Computed values

With vdW-DF3-opt1, we obtain for Cs2AgPbCl6 (No. 225) a volume of the conventional unit cell of 1190 Å³ and a number of formula units Z of 4. With GGA-PBEsol, we obtain for Si3Ge5 (P-43m) a volume of the conventional unit cell of 176.0 Å³ and a number of atoms in the cell of 8. With r²SCAN, we obtain for BiAlO3 (No. 8) a volume of the conventional unit cell (10 atoms) of 119.1 Å³. With GGA-PBEsol, we obtain for NaSr2O6At (No. 225) a volume of the conventional unit cell (Z = 4) of 567.9 Å³.